Computed values

We ran DFT-r2SCAN on Mn$_8$Si (Cmcm) (remark: the magnetic order is undecided) and found that its total magnetic moment per formula unit is 0.00 μB. When VHfS3Se (P3m1) is calculated with DFT (LDA) (remark: another spin order may be lower), the total magnetic moment is 1.02 μB/formula unit. We ran DFT-PBE on CaZnCr$_4$S$_8$ (F$\bar{4}$3m) (remark: another spin order may be lower) and found that its net magnetic moment is 12.00 μB per formula unit. We ran r2SCAN+U on MgNiO$_2$ (P4/mmm) and found that its total magnetic moment is 0.00 μB/formula unit. We ran DFT-r2SCAN on Pb$_7$Th$_3$Si$_6$O$_{25}$ (P1) and found that its net moment per formula unit is 0.00 μB. When FePtP (P$\bar{6}$2m) is calculated with DFT-PBE (remark: another spin order may be lower), the total spin moment is 2.46 μB/formula unit. We ran DFT-r2SCAN on Dy2Y2Ir3 (R-3m) (remark: 4f moments left out) and found that its net magnetic moment is 0.00 μB per formula unit. We ran DFT-r2SCAN on ScCoGe (P$\bar{6}$2m) (remark: the magnetic order is undecided) and found that its net moment per formula unit is 0.00 μB. When corundum vanadium trioxide is calculated with DFT-PBEsol (remark: other calculations of this phase find no net moment), the magnetic moment per formula unit is 2.18 μB. When CuAl$_8$W$_7$O$_{32}$ (C2) is calculated with r2SCAN+U (remark: the magnetic order is undecided), the magnetic moment is 1.00 μB per formula unit. We ran DFT-r2SCAN on Pb$_3$(BO$_3$)$_2$ (C2/m) and found that its total magnetic moment is 0.00 μB per formula unit. We ran DFT-PBE on Cs2BaBr4 (I-42d) and found that its total magnetic moment is 0.00 μB per formula unit. We ran DFT-HSE06 on Rb2VO3 (Cmce) and found that its total magnetic moment is 0.00 μB/formula unit. We ran DFT-r2SCAN on Ca$_5$Y$_2$Ge$_2$Si$_8$ (Amm2) and found that its net magnetic moment is 0.59 μB per formula unit. When Zn$_2$GaO$_3$(NO$_3$) (Ima2) is calculated with r2SCAN+rVV10, the net magnetic moment per f.u. is 0.00 Bohr magnetons. When FeAu8 (I4/mmm) is calculated with DFT-r2SCAN (remark: other calculations of this phase find no net moment), the magnetic moment is 3.27 μB/formula unit.